Computed values

At the rVV10 level, GeSb4Se7 in P-3m1 shows a volume of 27.4 Å^3/atom.
According to DFT (r2SCAN), F14In2LuSc3 in Imm2, No. 44 has a volume of 14.9 Å^3/atom.
According to DFT (r2SCAN), GaGeO3 in P2_1/c, No. 14 has a volume of 11.8 Å^3/atom.
At the DFT (r2SCAN) level, Ag4CdSi2S7 in Cc shows a volume of 21.8 Å^3/atom.
At the PET-MAD-S 1.6 (machine-learned potential) level, AuMg3Rh4 in I4/mmm, No. 139 shows a volume of 14.9 Å^3/atom.
According to DFT (r2SCAN), Ba3O2P2Se6 in P-3m1, No. 164 (+1.5% biaxial strain in the (0001) plane) has a volume of 28.8 Å^3/atom.
At the hybrid DFT (HSE06) level, AgCaCu2Zn2 in P-3m1, No. 164 shows a volume of 17.9 Å^3/atom.
At the DFT (r2SCAN) level, O4Pd2Po in I4_1/a, No. 88 shows a volume of 12.2 Å^3/atom.